Calculated properties

| formula | space group | functional | remark | result |
|---|---|---|---|---|
| Ca3Ni4Ge2 | C2/m, #12 | DFT (r2SCAN) | - | reflection dip wavelength λ_dip 520 nm; reflectance at the local minimum of the reflection spectrum 46 % |
| cubic Ca (111)/cubic HfO2 (111) Schottky contact | - | r²SCAN+rVV10 with HSE06 band edges | this method failed a lab check: a barrier's change between two metals on one substrate | n-type barrier height 0.682 eV; p-type barrier height 4.75 eV |